Crystal, Space group, Method, Result
hexagonal CdH₂O₂, -, DFT-LDA, unit-cell volume 45.73 Å³; number of formula units Z 1
ZnAgZr₄, "P4/mmm, No. 123", r²SCAN, unit-cell volume 124.9 Å³; number of formula units Z 1
InScZrC, "P6̄m2, No. 187", PET-MAD-S 1.6 (machine-learned potential), unit-cell volume 147.9 Å³; number of formula units Z 2
Zr₈Sc₄N₁₅, "C2/m, No. 12", r²SCAN, unit-cell volume (54 atoms) 706.3 Å³
changchengite (BiIrS), -, DFT-LDA, unit-cell volume 225.4 Å³; number of formula units Z 4
ZnKSb, "P6̄m2, No. 187", r²SCAN, unit-cell volume 94.50 Å³; number of atoms in the cell 3; volume per atom 31.50 Å³
TiHf₃O₈, "R3̄m, No. 166", GGA-PBEsol, unit-cell volume (hexagonal axes) 367.1 Å³; number of formula units Z 3
NbIr2, C2/m, GGA-PBEsol, unit-cell volume 181.0 Å³; number of formula units Z 4